First-principles data

| Formula | Symmetry | Functional | Result |
|---|---|---|---|
| Al1 K1 O2 | #92 | r2SCAN meta-GGA | volume of the unit cell (Z = 4) 233.9 Å³ |
| Ni3 Pt1 Si4 Ti4 | #6 | DFT (PBEsol) | volume of the unit cell (Z = 1) 158.9 Å³; volume per atom 13.25 Å³ |
| C1 Ge2 Sn7 | #44 | DFT (PBEsol) | volume of the unit cell 561.3 Å³; number of atoms in the cell 20; volume per atom 28.06 Å³ |
| Bi1 In1 Li2 S4 | #15 | r2SCAN meta-GGA | volume of the unit cell 1948 Å³; number of formula units Z 12 |